Calculated properties

[r²SCAN] BaCa₂Ag₂ (space group I4/mmm): hyperbolic bandwidth = 0.00 eV, interband ε2 averaged over 800–2500 nm = 36
[r²SCAN] SrAg₈Ga₄ (space group I4/mmm): absorptive part of the interband relative permittivity at 0.5 eV = 83, absorptive part of the interband relative permittivity at 0.75 eV = 45, absorptive part of the interband relative permittivity at 1 eV = 46, absorptive part of the interband relative permittivity at 1.25 eV = 36, absorptive part of the interband relative permittivity at 1.5 eV = 30, absorptive part of the interband relative permittivity at 2 eV = 19
[r2SCAN+rVV10 with HSE06 band edges] AgZnInTe₃ (space group Cm), tin incorporated on the indium sublattice: zero-phonon line (ZPL) for hole capture at q = 0 = 0.65 eV, relaxation energy for hole capture in charge state 0 = 0.21 eV, mean phonon energy of the q → q + 1 hole-capture transition with q = 0 = 14 meV, lower bound on the Huang–Rhys factor S for hole capture in charge state 0 = 14.6, classical activation energy for non-radiative capture of a hole by the defect with charge 0 = 0.24 eV, PL peak position for radiative hole capture by the 0 charge state = 0.44 eV
[HSE06 + SOC] Mg₂HgTe₃ (space group Cc): Seebeck coefficient at zero doping and 900 K with 1/τ(E) ∝ DOS(E) = -992 μV K⁻¹
[GW (G₀W₀@r2SCAN)] KLi₂As (space group Pmmn): theoretical band-gap energy = 1.91 eV
[r2SCAN+rVV10] ordered InSb₀.₂₅As₀.₇₅ (space group P-43m): average net Bader charge per In atom = 0.76 e, average net Bader charge per Sb atom = -0.56 e, average net Bader charge per As atom = -0.82 e
[r²SCAN] MgHfRhIn (space group P4mm): plasma frequency ωp = 3.27 eV, r.m.s. Fermi speed = 4.90 ×10⁵ m/s, ρ·λ = 24.7 ×10⁻¹⁶ Ω m², minimum plasma energy ħω_p = 3.19 eV, ħω_p (max) = 3.30 eV, ρλ product along the best axis = 23.5 ×10⁻¹⁶ Ω m²
[r²SCAN] BaS₂O₇ (space group P-1): average net Bader charge per Ba atom = 1.77 e, average net Bader charge per S atom = 3.99 e, average net Bader charge per O atom = -1.39 e